We ran r2SCAN+U on Ag1 Cl6 Cu1 Mn1 in C2/c, No. 15 and found that its conventional cell volume (Z = 4) is 801.7 Å³.